Computed values

* Ag7CdMnIn7Te12Se4 (No. 1): r²SCAN+rVV10 unit-cell volume (32 atoms) 1018 Å³, volume per atom 31.82 Å³
* Mg2ZnO3 (No. 71): r²SCAN+rVV10 unit-cell volume 112.1 Å³, number of formula units Z 2
* La2YNi (No. 62): GGA-PBEsol unit-cell volume 437.2 Å³, number of atoms in the cell 16
* indium orthovanadate (No. 63): mBEEF unit-cell volume (Z = 4) 330.0 Å³, volume per atom 13.75 Å³
* Sn3PbSe2S2 (P4/mmm): r²SCAN+SOC unit-cell volume 210.2 Å³, number of atoms in the cell 8
* MgCdF4 (Cmmm): GGA-PBEsol unit-cell volume 157.3 Å³, number of atoms in the cell 12
* ScAgOSe (No. 129): r²SCAN unit-cell volume (8 atoms) 133.5 Å³
* Al2MoSe4 (No. 148): r²SCAN+rVV10 unit-cell volume (hexagonal axes, 126 atoms) 3232 Å³
* Ta3W3Cr2 (No. 71): GGA-PBEsol unit-cell volume 245.1 Å³, number of atoms in the cell 16, volume per atom 15.32 Å³
* GaSiSbN4 (No. 146): r²SCAN unit-cell volume (hexagonal axes) 356.9 Å³, number of atoms in the cell 21
* Nd6IrO12 (No. 148): r²SCAN unit-cell volume (hexagonal axes, 57 atoms) 865.3 Å³
* ordered PbZr0.5Ti0.5O3 (No. 99): GGA-PBEsol unit-cell volume 134.2 Å³, number of atoms in the cell 10